| crystal | symmetry | method | result |
|---|---|---|---|
| Ag6BiPS6 | R3 | PBEsol | volume of the conventional unit cell (hexagonal axes) 880.0 Å³; number of formula units Z 3; volume per atom 20.95 Å³ |
| SnGe | P63mc | PET-MAD-S 1.6 (machine-learned potential) | volume of the conventional unit cell 116.2 Å³; number of formula units Z 2 |
| Ir2Ta | Pnma | N12 | volume of the conventional unit cell (12 atoms) 181.6 Å³; volume per atom 15.13 Å³ |
| AgInS4Si | I-4 | r2SCAN | volume of the conventional unit cell (Z = 2) 338.9 Å³ |
| wurtz-stannite CdCu2Se4Si | - | r2SCAN+rVV10 | volume of the conventional unit cell 353.6 Å³; number of formula units Z 2; volume per atom 22.10 Å³ |
| AgInSSe | I2_12_12_1 | PBE | volume of the conventional unit cell 431.6 Å³; number of atoms in the cell 16 |
| NiSi4Zr3 | Pm | PBE | volume of the conventional unit cell 134.9 Å³; number of atoms in the cell 8; volume per atom 16.86 Å³ |
| H2NaPd2 | I4/mmm | r2SCAN | volume of the conventional unit cell (10 atoms) 109.4 Å³ |